compound & space group & system & expt. & functional & remark & result \\
\hline
MgAlO(PO$_4$) & P2$_1$/c & - & MgAlO(PO4) (α, monoclinic): density 2.71 g/cm³ (calculated from X-ray cell) & r²SCAN & - & distance to the convex hull 2 meV atom⁻¹; cohesive energy E$_c$ 5.81 eV atom⁻¹; theoretical density 2.78 g/cm³ \\
Si(111)/Y$_3$Si$_5$(0001) heterointerface with Bi atoms occupying Si sites & - & 1.3×10¹⁴ per cm² & - & HSE06 & a lone dopant may differ; an idealized interface; the same calculation in r2SCAN failed its lab check & interface segregation energy E$_{seg}$ with respect to bulk Si -0.79 eV; energy to transfer the dopant from the Y$_3$Si$_5$ interior to the interface 0.58 eV; impurity energy in bulk Y$_3$Si$_5$ relative to bulk silicon -1.38 eV; dopant-induced shift of the electron Schottky barrier -0.12 eV \\
BaSr$_7$MnTi$_7$O$_{24}$ & R3m & - & - & r2SCAN+U & - & K/G 1.54; longitudinal sound velocity 7.82 km/s; v$_t$ 4.61 km/s; Debye sound velocity v$_D$ 5.11 km/s; θ$_D$ 666 K; lower limit of lattice thermal conductivity 1.8 W m⁻¹ K⁻¹ \\
La$_2$CoAgN & P4/mmm & - & - & r²SCAN & - & EFG V$_{zz}$ (La) -23.6 ×10²¹ V/m²; η$_Q$(La) 0.12; size of the La NMR quadrupolar coupling C$_Q$ 118 MHz; highest nuclear quadrupole resonance frequency of lanthanum 25.2 MHz; EFG V$_{zz}$ (Co) -7.18 ×10²¹ V/m²; η$_Q$(Co) 0.15 \\